Ti₂PdS₆ (P1̄), absolute temperature 600 K | r²SCAN+rVV10 | 50% quantile of the κL-weighted phonon frequency distribution for a 100 nm grain size: 81 cm⁻¹ | 90% quantile of the κL-weighted phonon frequency distribution for a 100 nm grain size: 218 cm⁻¹
GaZn₂AgSe₄ (Pm), absolute temperature 300 K | r²SCAN | 50% quantile of the κL-weighted phonon frequency distribution for a 100 nm grain size: 54 cm⁻¹ | 90% quantile of the κL-weighted phonon frequency distribution for a 100 nm grain size: 112 cm⁻¹